Simulation summary

We ran r2SCAN+rVV10 on a cubic NaF(100)/MoSi2-type OsAl2(001) junction, lattice match 2 and found that its W_sep is 0.351 J/m², its closest atomic contact across the interface is 1.93 Å and its interfacial dipole energy is -2.50 eV.
When monoclinic Sc2S3(010) surface (space group C2/c, no. 15) (film thickness 10.8 Å) is calculated with DFT-r2SCAN, the surface energy is 0.51 J/m².
When Fe3Ir (space group Pmmn) is calculated with DFT-r2SCAN, the occupation n_3d per Fe atom is 6.6, the centroid of the occupied Fe 3d PDOS (E_F = 0) is -3.03 eV, the occupation n_5d per Ir atom is 8.1 and the centroid of the occupied Ir 5d PDOS (E_F = 0) is -3.56 eV.
We ran DFT-HSE06 on orthorhombic SmScS3 (space group Pnma, no. 62) (remark: 4f levels left out) and found that its calculated smallest valence-to-conduction band separation at the same k-point is 2.92 eV.
We ran r2SCAN+rVV10 on rhombohedral C3H (space group R-3m, no. 166) and found that its shear elastic modulus is 105 GPa and its E is 249 GPa.
We ran r2SCAN+rVV10 on a M'-GdTaO4(11-1)/cubic SiC2N4(100) junction and found that its closest atomic contact across the interface is 1.67 Å.
We ran DFT-HSE06 on an antimony-on-gallium antisite in rhombohedral Ga4AlSb5 (space group R3m, no. 160) (Wyckoff position 3a (0, 0, 0)) (remark: further charges may be stable) and found that its (2+/+) thermodynamic transition level above the valence band edge is 0.40 eV, its (2+/+) thermodynamic transition level below the conduction band edge is 0.56 eV, its (+/0) thermodynamic transition level above the valence band edge is 0.95 eV and its (+/0) thermodynamic transition level below the conduction band edge is 0.02 eV.
When a bcc Nb(110)/cubic La2O3(110) junction is calculated with r2SCAN+rVV10, the closest atomic contact across the interface is 2.01 Å and the interfacial dipole energy is 3.51 eV.